Simulation summary

Q: What does LDA give for Zn2Pb (Fm-3m)?
A: The unit cell volume (Z = 4) is 262.4 Å³.

Task: estimate the r2SCAN result for TaBe2C2 (I4/mmm).
Answer: unit cell volume (Z = 2) 80.70 Å³

Task: estimate the HISS result for ZnSnGePBi (P1).
Answer: unit cell volume (Z = 1) 123.1 Å³

Task: estimate the r2SCAN+rVV10 result for ZrBi (Cmcm).
Answer: unit cell volume (24 atoms) 600.7 Å³